Computed values

| Crystal | Symmetry | Functional | Theoretical energy gap [eV] |
|---|---|---|---|
| magnesium orthotellurate | R3, No. 146 | HSE | 5.04 |